DFT results

Compound & Space group & Theory & Result \\
\hline
TeAsI & C2/m & vdW-DF & cell volume V 445.4 Å³; number of atoms in the cell 12; volume per atom 37.11 Å³ \\
ScTiC2 & R-3m & PBE & cell volume (hexagonal axes) 136.3 Å³; number of atoms in the cell 12; volume per atom 11.36 Å³ \\
Ba16LaCu7PaTe7O48 & Cmmm & r2SCAN+U & volume of the conventional unit cell (Z = 2) 2285 Å³ \\
Nb2InC MAX phase & - & r2SCAN & cell volume V (Z = 2) 126.5 Å³ \\
Te4Sb3AsCl4 & Cm & rVV10 & unit cell volume (24 atoms) 756.7 Å³ \\
wurtzite BP & P63mc & PET-MAD-S 1.6+D3(BJ) (machine-learned potential) & unit cell volume (Z = 2) 46.30 Å³ \\
ZnHg3SSe2Te & Pmm2 & Stillinger-Weber (force field) & conventional cell volume (8 atoms) 216.1 Å³; volume per atom 27.01 Å³ \\
Gd2CuS4 & I4/mmm & PBEsol & unit cell volume (14 atoms) 275.3 Å³ \\
V2MoCu & Fm-3m & PET-OMat-S (machine-learned potential) & conventional cell volume (16 atoms) 219.4 Å³ \\
PbHgTe2 & R-3m & PET-OMAD-S (machine-learned potential) & volume of the unit cell (hexagonal axes) 360.0 Å³; number of formula units Z 3 \\
VCu & Cmmm & PET-OMAD-S (machine-learned potential) & conventional cell volume 98.00 Å³; number of atoms in the cell 8; volume per atom 12.25 Å³ \\
La2PtO2 & I4/mmm & PBEsol & unit cell volume 192.7 Å³; number of atoms in the cell 10 \\
Nb4CN3 & R-3m & PET-OMAD-S (machine-learned potential) & unit-cell volume (hexagonal axes, Z = 3) 256.8 Å³; volume per atom 10.70 Å³ \\
CsGaBiH & P3m1 & r2SCAN & cell volume V 120.4 Å³; number of formula units Z 1 \\
MgCuZn2Se4 & I-42m & PET-OMAD-S (machine-learned potential) & unit cell volume 361.2 Å³; number of atoms in the cell 16 \\
3R-CaGe2 & R-3m & rev-vdW-DF2 & cell volume (hexagonal axes, Z = 3) 214.7 Å³ \\
SnGeTe2 & P4/mmm & SCAN & cell volume V 115.6 Å³; number of atoms in the cell 4 \\
NiCoPd6 & P4/mmm & SevenNet-l3i5 (machine-learned potential) & volume of the unit cell (Z = 1) 117.0 Å³ \\
InAlO3 & R32 & PBE & volume of the conventional unit cell (hexagonal axes) 326.9 Å³; number of atoms in the cell 30; volume per atom 10.90 Å³ \\
TaB & Cmcm & PBEsol & volume of the unit cell (Z = 4) 88.80 Å³; volume per atom 11.10 Å³ \\
A15 Nb3Ge & - & revPBE & unit cell volume (Z = 2) 139.4 Å³ \\
Ga2AlN2P & Cm & HISS+SOC & unit cell volume 160.4 Å³; number of formula units Z 2 \\
Cr6Ru & R-3 & r2SCAN & unit-cell volume (hexagonal axes) 276.2 Å³; number of atoms in the cell 21 \\
alpha-quartz-type FePO4 & P3121 & r2SCAN+U & unit cell volume (18 atoms) 249.1 Å³ \\